First-principles data

| formula | space group | system | theory | electron effective mass [m₀] |
|---|---|---|---|---|
| InAl2PAs2 | I-4m2 | - | PBEsol | 0.11 |
| triclinic C₁₈H₂₆K₂N₂O₄S₄ | P1̄ | - | r²SCAN+rVV10 | 4.30 |
| cubic Cs₂NaRhI₆ | Fm3̄m | - | r²SCAN+rVV10 | 0.44 |
| BaYF5 | P4/mmm | - | r2SCAN | 0.69 |
| monoclinic RhTaO₄ | P2/c | - | r2SCAN | 0.90 |
| LaTaO4 | Pbca | +2.4% biaxial strain in the (001) plane, other dimensions held | HSE06 | 0.79 |
| low-temperature LiGaSi₂O₆ clinopyroxene | - | - | r2SCAN | 0.47 |
| monoclinic C₁₄H₁₁KO₄ | C2/c | - | r²SCAN+rVV10 | 5.00 |
| tetragonal Zn₂SnP₂Te | I4̄m2 | - | HSE06 with spin-orbit coupling where it matters | 0.16 |
| monoclinic SrZrSbPO₈ | Cm | with the lattice vectors of SrZrSbAsO₈ | WC | 0.87 |
| orthorhombic NH₄Be(NH₃)F₃·NH₃ | P2₁2₁2₁ | - | r²SCAN+rVV10 | 0.57 |
| triclinic MnSeO₄·5H₂O | P1̄ | - | r²SCAN+U+rVV10 | 0.63 |